Simulation summary

Zr₆GaN₄ in #63 | r²SCAN | interband imaginary permittivity ε″ at 3 eV 11 | interband imaginary permittivity ε″ at 5 eV 7.1
Sn₂Hf₆B in #189 | r²SCAN | unscreened free-electron (Drude) plasma energy 3.15 eV | lowest principal unscreened plasma frequency 1.99 eV | lowest volume plasmon energy Ep 17.64 eV | solar absorptance αs (opaque) 47 % | fraction of daylight transmitted by a 10-nm-thick film 23 % | spectral width of the hyperbolic regime 0.00 eV
PdScCa in #129 | r²SCAN (remark: metallic, and in good metals electrons carry most of the heat) | K/G 3.54 | longitudinal sound velocity vL 3.99 km s⁻¹ | vt 1.81 km s⁻¹ | average sound velocity 2.04 km s⁻¹ | T_Debye 207 K | κ_min 0.49 W/(m·K)
amorphous tantalum tellurium oxide (Ta₀.₇₄Te₀.₂₆O₂.₃₇) | r²SCAN with HSE06's shift (remark: a learned potential made the glass) | computed optical gap E_opt from Tauc extrapolation 4.346 eV | n (λ = 633 nm) 2.118
SnCrLi₂F₆ in #1 | r²SCAN+U shifted to the HSE06 gap | direct optical absorption onset E_onset at 1 μm⁻¹ 4.09 eV | computed onset–gap separation (E_onset − E_gap) 0.08 eV | direct optical absorption onset E_onset at 10 μm⁻¹ 5.83 eV | absorption coefficient at 589 nm from direct transitions 0.00 per μm | ideal solar cell efficiency for a 0.5 μm thick absorber with direct absorption only 0.0 %
Sr2GaSbO6 in Fm-3m, (110) surface, ending in half a plane of O over Sr2GaSbO2, from the bulk band edges | r²SCAN | CBM depth below vacuum 5.2 eV
InGeTe₃ in #11 | r²SCAN+rVV10 | real permittivity ε′ at 633 nm 10 | Im(ε) at 633 nm 15
La₄Ca₂Sb₃N₂ in #139 | r²SCAN+rVV10 | computed band gap including spin-orbit coupling 0.00 eV